Calculated properties

When Al2BiScO6 (R3, #146) is calculated with DFT-PBEsol, the unit cell volume (hexagonal axes) is 311.4 Å³ and the number of formula units Z is 3. When Fe5CaO7 (Cmcm, #63) is calculated with r2SCAN+U, the cell volume (Z = 4) is 558.5 Å³.